Simulation summary

r²SCAN+rVV10 gives trigonal PbTlSbBr6 [P-31c, no. 163] an energy offset between the first and second valence bands of 0.48 eV.
r²SCAN+rVV10 gives monoclinic C13H14FNO7S [P2_1, no. 4] an energy offset between the first and second valence bands of 0.00 eV.
r2SCAN gives orthorhombic GaLaSr2O5 [Fmmm, no. 69] an energy offset between the first and second valence bands of 0.09 eV.
r²SCAN+rVV10 gives rhombohedral AuCa2P [R3m, no. 160] an energy offset between the first and second valence bands of 0.00 eV.
r²SCAN+rVV10 gives CsKVS3 [C2/m] an energy offset between the first and second valence bands of 1.28 eV.
r2SCAN predicts that orthorhombic NbO2F [Amm2, no. 38] has an energy offset between the first and second valence bands of 0.38 eV.
r2SCAN gives vuagnatite (CaAlSiO5H) an energy offset between the first and second valence bands of 0.03 eV.
r2SCAN predicts that LaAgTa2O7 [I-4m2] has an energy offset between the first and second valence bands of 0.00 eV.
r²SCAN+rVV10 gives Tl3IBr2 [P-3m1] an energy offset between the first and second valence bands of 0.87 eV.
r²SCAN+rVV10 gives monoclinic HfRb2Cl4F2 [C2/m, no. 12] an energy offset between the first and second valence bands of 0.01 eV.
r²SCAN+rVV10 gives monoclinic AlAgBa2S4 [P2_1/c, no. 14] an energy offset between the first and second valence bands of 0.00 eV.
r2SCAN predicts that monoclinic CdBiS2Br [C2/m, no. 12] has an energy offset between the first and second valence bands of 0.24 eV.
r2SCAN predicts that orthorhombic Sn2BiYO7 [Imma, no. 74] has an energy offset between the first and second valence bands of 0.21 eV.
r²SCAN+rVV10 predicts that triclinic C28H18N6 [P-1, no. 2] has an energy offset between the first and second valence bands of 0.56 eV.
r²SCAN+rVV10 gives trigonal Pb4AtBr7 [P3m1, no. 156] an energy offset between the first and second valence bands of 0.00 eV.
r²SCAN+rVV10 predicts that tetragonal NiFrPS4 [I4/mcm, no. 140] has an energy offset between the first and second valence bands of 0.11 eV.